First-principles data

r2SCAN+rVV10 shifted to the HSE06 gap predicts that K2PbZrTe4 (space group P2/m, no. 10) has a computed absorption threshold measured from the band-gap energy of 0.44 eV, a lowest photon energy with direct absorption coefficient α_dir ≥ 10 μm⁻¹ of 1.77 eV and a limiting efficiency of a 0.5-micrometre-thick solar cell based on the direct absorption spectrum of 16.9 %. r2SCAN+D3(BJ) predicts that HfZrS4 (space group P2/m, no. 10) (-2.4% (001) biaxial strain, out-of-plane dimension fixed) has an average nearest-neighbor distance of 2.527 Å, a min. S–1NN distance of 2.519 Å and a first-shell S bond distance (max.) of 2.561 Å.